{"formula": "BiSbSc2", "sg": "P63/mmc, no. 194", "case": "biaxial ε_∥ = +0.5%, (0001) plane", "xc": "PBEsol", "min. optical phonon freq. at Γ (imag. as negative) [cm^-1]": 57.73}
{"formula": "B11 AgTi", "sg": "P4/nmm, no. 129", "case": "temp. 600 K", "xc": "r2SCAN", "median free path ℓ of the phonons that carry heat [nm]": 4.0, "median group speed of heat-conducting phonon modes [km s⁻¹]": 2.4, "median lifetime of heat-carrying phonons [ps]": 1.7}
{"formula": "Cu2MnS8Sn3", "sg": "R-3m, no. 166", "xc": "r2SCAN", "electron occupation of the 5p subshell per tin atom": 2.0, "electron occupation of the 3p subshell per sulfur atom": 4.7, "E_F-referenced center of mass of the occupied S 3p partial DOS [eV]": -3.79}
{"formula": "ZnScS2", "sg": "R-3m", "xc": "HSE06", "calculated band-gap energy [eV]": 0.00}